Simulation summary

Q: What does PBEsol give for CsK2Bi in Fm-3m?
A: The cell volume V (Z = 4) is 659.3 Å³.

Task: estimate the PBEsol result for Ta5NbC4 in P4/m.
Answer: cell volume V 118.3 Å³ and number of formula units Z 1

Q: What does PBEsol give for GaAl3As2P2 in Pm?
A: The cell volume V is 172.6 Å³ and the number of atoms in the cell is 8.

Q: What does LDA give for Cd2Mg4S5Se in R3m?
A: The cell volume V (hexagonal axes) is 850.8 Å³, the number of atoms in the cell is 36 and the volume per atom is 23.63 Å³.

Task: estimate the SevenNet-l3i5 (machine-learned potential) result for NiCdSb4 in P21/c.
Answer: cell volume V (12 atoms) 299.8 Å³

Task: estimate the LDA result for NaMgRhH6 in F-43m.
Answer: cell volume V (Z = 4) 298.4 Å³

Q: What does r2SCAN give for Ti2TaAl2C2 in R-3m?
A: The cell volume V (hexagonal axes, Z = 3) is 287.9 Å³.

Task: estimate the r2SCAN result for Zr2NiGa3 in Cm.
Answer: cell volume V 198.8 Å³ and number of formula units Z 2

Q: What does r2SCAN+U give for Cs2NiU3O12 in R-3m?
A: The cell volume V (hexagonal axes) is 921.2 Å³ and the number of atoms in the cell is 54.

Q: What does PBEsol give for Cd6S2Se3Te in Cm?
A: The cell volume V is 672.1 Å³ and the number of atoms in the cell is 24.

Task: estimate the PBEsol result for Sr2ZnPBi in Cmc2_1.
Answer: cell volume V (20 atoms) 563.0 Å³

Q: What does PET-OMAD-S (machine-learned potential) give for BiAlPAs in P3m1?
A: The cell volume V (Z = 1) is 109.6 Å³.

Q: What does MACE-MPA-0 (machine-learned potential) give for Ni4TiGeO8 in F-43m (remark: not the ground state)?
A: The cell volume V (56 atoms) is 589.3 Å³.

Q: What does r2SCAN give for Ru2Ge in Pnma?
A: The cell volume V is 165.3 Å³ and the number of atoms in the cell is 12.

Task: estimate the MACE-MPA-0 (machine-learned potential) result for TaNbNi in Ima2.
Answer: cell volume V 190.6 Å³ and number of atoms in the cell 12

Q: What does PET-MAD-S 1.6 (machine-learned potential) give for Sb2AlAs3 in P-3m1?
A: The cell volume V is 134.6 Å³ and the number of formula units Z is 1.

Q: What does r2SCAN give for Ta3TiCo2 in Fmm2?
A: The cell volume V is 361.9 Å³, the number of atoms in the cell is 24 and the volume per atom is 15.08 Å³.

Q: What does r2SCAN give for Al5NP4 in I-4?
A: The cell volume V is 357.8 Å³ and the number of atoms in the cell is 20.

Task: estimate the r2SCAN+rVV10 result for MgGaO(BO3) in Pnma.
Answer: cell volume V 260.4 Å³ and number of formula units Z 4

Task: estimate the r2SCAN result for KSr4(BO3)3 in Ama2.
Answer: cell volume V 909.8 Å³, number of atoms in the cell 68 and volume per atom 13.38 Å³

Task: estimate the WC result for bcc cobalt.
Answer: cell volume V 21.29 Å³, number of atoms in the cell 2 and volume per atom 10.64 Å³

Q: What does r2SCAN give for CuPt in P4/mmm?
A: The cell volume V is 26.96 Å³ and the number of atoms in the cell is 2.

Task: estimate the r2SCAN result for Pd2ThSe2 in P-3m1.
Answer: cell volume V (Z = 1) 110.2 Å³ and volume per atom 22.05 Å³

Q: What does PBEsol give for Cd6NiPtAu4 in I4/mmm?
A: The cell volume V (24 atoms) is 417.8 Å³ and the volume per atom is 17.41 Å³.